Computed values

NbTeF₂ (P1̄)
functional: r²SCAN+rVV10
conventional cell volume: 584.6 Å³
number of atoms in the cell: 32

orthorhombic perovskite NdInO₃
functional: r²SCAN
unit cell volume: 273.6 Å³
number of atoms in the cell: 20

YCu₄Al₂ (I4/mmm)
functional: GGA-PBEsol
unit cell volume: 204.4 Å³
number of atoms in the cell: 14

Lu₄IrCuZn₂ (R3̄m)
functional: SevenNet-l3i5 (machine-learned potential)
unit-cell volume (hexagonal axes): 483.9 Å³
number of formula units Z: 3

MgCdPt₃Si (R3m)
functional: r²SCAN
volume of the unit cell (hexagonal axes, 18 atoms): 293.5 Å³

LiCuGa₂S₄ (I4̄)
functional: GGA-PBEsol
unit cell volume: 301.6 Å³
number of atoms in the cell: 16
volume per atom: 18.85 Å³

CaTl₂O₂ (R3̄m)
functional: r²SCAN+D3(BJ)
cell volume V (hexagonal axes, 15 atoms): 285.7 Å³

L12 LuAl₃
functional: r²SCAN
unit-cell volume (4 atoms): 72.20 Å³

K2BrCl (Cmc21)
functional: HSEsol
volume of the conventional unit cell: 1578 Å³
number of atoms in the cell: 48
volume per atom: 32.87 Å³

Ni2CuIn (I-4m2)
functional: PET-OMat-S (machine-learned potential)
unit cell volume (Z = 2): 106.7 Å³

RbCdBiBrCl₅ (P1)
functional: GGA-PBEsol
conventional cell volume: 300.9 Å³
number of atoms in the cell: 9

PdNiSi₂ (Pmc2₁)
functional: GGA-PBEsol
volume of the conventional unit cell: 105.4 Å³
number of atoms in the cell: 8

Y₄Hf₃ZrSb₄ (C2/m)
functional: GGA-PBEsol
unit cell volume: 580.5 Å³
number of formula units Z: 2

CuTe₂I (P2₁/c)
functional: PBE+D3(BJ)
remark: doubtful: it relaxed to a cell whose proportions differ from the given one's by over 8%
cell volume: 470.0 Å³
number of formula units Z: 4

LaRuZn (P6̄2m)
functional: GGA-PBEsol
volume of the conventional unit cell (9 atoms): 174.4 Å³
volume per atom: 19.38 Å³

CuInTe2 (I-42d)
functional: vdW-DF2
cell volume V (16 atoms): 551.5 Å³
volume per atom: 34.47 Å³